Computed values

K3Y3TcO8 (R-3m) / r2SCAN shifted to the HSE06 gap / long-wavelength index of refraction 1.83 / high-frequency dielectric constant 3.37 / refractive index n (λ = 589 nm) 1.87 / birefringence in the long-wavelength limit 0.119 / optical birefringence at 589 nm 0.133 / constringence 33
LaInO3 (Imma) / r2SCAN shifted to the HSE06 gap / long-wavelength index of refraction 2.05 / high-frequency dielectric constant 4.19 / refractive index n (λ = 589 nm) 2.09 / birefringence in the long-wavelength limit 0.070 / optical birefringence at 589 nm 0.074 / constringence 34
ZrVO$_4$ (I4$_1$/a) / r2SCAN+U shifted to the HSE06 gap / long-wavelength index of refraction 2.29 / high-frequency dielectric constant 5.24 / refractive index n (λ = 589 nm) 2.41 / birefringence in the long-wavelength limit 0.108 / optical birefringence at 589 nm 0.056 / direct absorption edge (α = 1 μm⁻¹) 2.30 eV
Co$_7$Sb$_2$O$_{12}$ (C2) / r2SCAN+U shifted to the HSE06 gap / long-wavelength index of refraction 2.01 / high-frequency dielectric constant 4.02 / refractive index n (λ = 589 nm) 2.06 / birefringence in the long-wavelength limit 0.038 / optical birefringence at 589 nm 0.044 / direct absorption edge (α = 1 μm⁻¹) 3.39 eV
TlPbI3 (Cmcm) / r2SCAN+rVV10 shifted to the HSE06 gap / long-wavelength index of refraction 2.49 / high-frequency dielectric constant 6.22 / refractive index n (λ = 589 nm) 2.71 / birefringence in the long-wavelength limit 0.083 / optical birefringence at 589 nm 0.107 / constringence 8.4
BeP (C2/m) / r2SCAN shifted to the HSE06 gap / long-wavelength index of refraction 3.03 / high-frequency dielectric constant 9.21 / refractive index n (λ = 589 nm) 3.46 / birefringence in the long-wavelength limit 0.605 / optical birefringence at 589 nm 0.879 / direct absorption edge (α = 1 μm⁻¹) 2.28 eV
BABF (BaAl(BO$_3$)F$_2$) (P6$_3$/m) / r2SCAN shifted to the HSE06 gap / long-wavelength index of refraction 1.62 / high-frequency dielectric constant 2.61 / refractive index n (λ = 589 nm) 1.63 / birefringence in the long-wavelength limit 0.032 / optical birefringence at 589 nm 0.033 / constringence 83
Ba$_2$PaN$_3$ (C2/m) / r2SCAN shifted to the HSE06 gap / long-wavelength index of refraction 2.66 / high-frequency dielectric constant 7.08 / refractive index n (λ = 589 nm) 3.01 / birefringence in the long-wavelength limit 0.054 / optical birefringence at 589 nm 0.161 / direct absorption edge (α = 1 μm⁻¹) 1.82 eV
PaOCl (R$\bar{3}$m) / r2SCAN+rVV10 shifted to the HSE06 gap / long-wavelength index of refraction 3.34 / high-frequency dielectric constant 11.2 / refractive index n (λ = 589 nm) 2.73 / birefringence in the long-wavelength limit 0.631 / optical birefringence at 589 nm 0.723 / direct absorption edge (α = 1 μm⁻¹) 1.22 eV
AgFeCl$_3$ (C2/m) / r2SCAN+U+rVV10 shifted to the HSE06 gap / long-wavelength index of refraction 2.00 / high-frequency dielectric constant 3.99 / refractive index n (λ = 589 nm) 2.05 / birefringence in the long-wavelength limit 0.114 / optical birefringence at 589 nm 0.133 / constringence 24
KNa$_2$AsO$_4$ (I$\bar{4}$2m) / r2SCAN shifted to the HSE06 gap / long-wavelength index of refraction 1.58 / high-frequency dielectric constant 2.49 / refractive index n (λ = 589 nm) 1.60 / birefringence in the long-wavelength limit 0.003 / optical birefringence at 589 nm 0.003 / constringence 52
BiNiRhO$_6$ (P4$_2$nm) / r2SCAN+U shifted to the HSE06 gap / long-wavelength index of refraction 3.40 / high-frequency dielectric constant 11.6 / refractive index n (λ = 589 nm) 3.23 / birefringence in the long-wavelength limit 0.183 / optical birefringence at 589 nm 1.209 / direct absorption edge (α = 1 μm⁻¹) 1.18 eV
Na$_2$Bi$_2$PaSe$_6$ (C2/m) / r2SCAN+rVV10 shifted to the HSE06 gap / long-wavelength index of refraction 2.65 / high-frequency dielectric constant 7.00 / refractive index n (λ = 589 nm) 2.84 / birefringence in the long-wavelength limit 0.279 / optical birefringence at 589 nm 0.371 / direct absorption edge (α = 1 μm⁻¹) 2.30 eV
Ca3Pb(CO3)4 (R32) / r2SCAN shifted to the HSE06 gap / long-wavelength index of refraction 1.70 / high-frequency dielectric constant 2.89 / refractive index n (λ = 589 nm) 1.72 / birefringence in the long-wavelength limit 0.168 / optical birefringence at 589 nm 0.179 / constringence 44
K$_2$HgCl$_4$·H$_2$O (Pbam) / r2SCAN shifted to the HSE06 gap / long-wavelength index of refraction 1.72 / high-frequency dielectric constant 2.97 / refractive index n (λ = 589 nm) 1.76 / birefringence in the long-wavelength limit 0.062 / optical birefringence at 589 nm 0.070 / constringence 30; vs experiment: refractive index 1.648 (at 589 nm, least principal value)
BiInSeS$_2$ (P2$_1$/m) / r2SCAN+rVV10 shifted to the HSE06 gap / long-wavelength index of refraction 3.09 / high-frequency dielectric constant 9.52 / refractive index n (λ = 589 nm) 3.62 / birefringence in the long-wavelength limit 0.240 / optical birefringence at 589 nm 0.474 / direct absorption edge (α = 1 μm⁻¹) 2.38 eV